r²SCAN gives trigonal InGa2Al3Sb6 (No. 156) (-1% biaxial strain in the (11-20) plane) (remark: without LO-TO splitting) an ω_max(Γ) of 334 1/cm.
r²SCAN predicts that monoclinic Sc3ZrRh (No. 12) has a C11 of 124 GPa, a C12 of 56.6 GPa, a C13 of 56.4 GPa, a C22 of 144 GPa, a C23 of 58.2 GPa and a C33 of 114 GPa.
r2SCAN + SOC predicts that n-type carriers in tetragonal SmAlGe (No. 109) (remark: The undoped crystal's own electrons and holes change the coefficient by 10 μV/K or more up to 10²⁰ per cm³ at 300 K, up to 10²⁰ at 600 K and up to 10²¹ at 900 K, and the second set's often at heavier doping and lower temperature too. Those values, of which some even have their sign reversed, hang on the overlap, and on giving electrons and holes the same relaxation time. r2SCAN can close a real gap. In the DFT code and without spin-orbit coupling, HSE06 gives these bands no gap) has a maximum PF/τ at room temperature of 36 ×10¹⁰ W/(m K² s), a maximum PF/τ at 600 K of 89 ×10¹⁰ W/(m K² s) and a maximum PF/τ at 900 K of 110 ×10¹⁰ W/(m K² s).
r²SCAN gives Ta14NbW (Cmmm) an orbital-resolved DOS at EF for Ta 5d (eV⁻¹ per Ta atom) of 0.97, an orbital-resolved DOS at EF for Nb 4d (eV⁻¹ per Nb atom) of 1.03 and an orbital-resolved DOS at EF for W 5d (eV⁻¹ per W atom) of 0.66.
r²SCAN gives orthorhombic V2FeSi (No. 40) a modulus of elasticity in shear of 120 GPa, a modulus of elasticity in tension of 293 GPa, a Poisson's ratio (μ) of 0.22, a ρ of 6.40 g/cc, a modulus of hydrostatic compression of 176 GPa and a universal anisotropy factor AU of 0.11.
HSE predicts that InAl2BP4 (R3m) has a calculated band gap Eg of 0.86 eV.
r2SCAN+U gives monoclinic Hg2MoF5 (No. 12) an average volume per atom of 18.5 Å^3/atom.
r²SCAN gives a neutral oxygen-site vacancy (V(O)) in orthorhombic CaNb2O4 (No. 57) (site 4d at 0.49 0.64 0.25, O-rich) a formation enthalpy of 5.96 eV.
the relaxation of a second structure type (r2SCAN+rVV10) predicts that zincblende MgTe (type: NiAs) has a volume change on transformation to the NiAs-type structure of -22.2 % and a change in DFT band gap on transformation to the NiAs-type structure of -1.72 eV.
r2SCAN+rVV10 gives hexagonal InGaO3 (10-12) with a tetragonal WSi2 (001) overlayer a shortest interatomic distance across the interface of 1.64 Å and a dipole potential step across the interface of -0.61 eV.
r2SCAN+U shifted to the HSE06 gap predicts that Fe2Ge3O8 (C2/m) has a calculated offset of the absorption onset above the band gap of 1.42 eV, an energy at which direct absorption first reaches 10 per micrometre of 5.44 eV, a direct-transition absorption coefficient α(589 nm) of 0.00 per μm and a theoretical maximum power conversion efficiency of a 0.5 μm thick solar cell from direct absorption of 1.8 %.
r²SCAN gives monoclinic UFeGe a DOS at EF of 0.57 per eV per atom.